| compound | space group | theory | result |
|---|---|---|---|
| Na4Mg2SeS3 | Fmm2 | SevenNet-l3i5 (machine-learned potential) | unit cell volume 1042 Å³; number of formula units Z 4; volume per atom 26.05 Å³ |
| SrBi2Ga2O7 | R32, no. 155 | r2SCAN | unit cell volume (hexagonal axes) 623.6 Å³; number of formula units Z 3 |
| InAlAsBi | Pmm2, no. 25 | PBEsol | unit cell volume 119.2 Å³; number of atoms in the cell 4 |
| O3-NaCoO2 | R-3m | SevenNet-0 (machine-learned potential) | unit cell volume (hexagonal axes) 115.2 Å³; number of atoms in the cell 12 |
| V2TaIr9 | P4/mmm, no. 123 | HSE06 | unit cell volume (Z = 1) 167.6 Å³ |
| Sr2Zr3N5 | P63/mmc, no. 194 | r2SCAN | unit cell volume (Z = 2) 282.6 Å³; volume per atom 14.13 Å³ |
| Sc3IrIn2Al3 | P-62m | PBEsol | unit cell volume (9 atoms) 171.9 Å³ |
| HfTaSi2CGe3 | Cm | PBEsol | unit cell volume (Z = 2) 288.1 Å³ |
| AgCrO2 | C2/m, no. 12 | r2SCAN | unit cell volume (8 atoms) 95.44 Å³ |
| alpha-TeO2 | P41212, no. 92 | r²SCAN+rVV10 | unit cell volume 174.8 Å³; number of atoms in the cell 12 |
| Ba2Cu2ThS5 | C2/m, no. 12 | r2SCAN | unit cell volume 480.6 Å³; number of atoms in the cell 20; volume per atom 24.03 Å³ |
| Li2MgAg4Cd | C2/m | SevenNet-0 (machine-learned potential) | unit cell volume 286.0 Å³; number of formula units Z 2 |
| HfZr2S3Te3 | Cm, no. 8 | LDA | unit cell volume (Z = 2) 439.8 Å³ |
| Fe2CoGa | Fm-3m | PBEsol | unit cell volume (16 atoms) 181.5 Å³; volume per atom 11.34 Å³ |
| Cd3HgZn2Se6 | P1 | MACE-MPA-0 (machine-learned potential) | unit cell volume 336.0 Å³; number of atoms in the cell 12 |
| Zn2Ti2SnO8 | C2/m, no. 12 | r2SCAN | unit cell volume 301.5 Å³; number of atoms in the cell 26; volume per atom 11.60 Å³ |